| compound | space group | method | formation energy [eV atom⁻¹] |
|---|---|---|---|
| VSe2 | C2/m | r2SCAN+D3(BJ) | -0.8 |
| monoclinic SrCd5Se6 | C2/m | DFT-PBEsol | -0.7 |
| monoclinic La6BiPSe4 | C2/m | DFT (r2SCAN) | -2.0 |
| orthorhombic LiAgNiF4 | Imma | r2SCAN+U | -2.2 |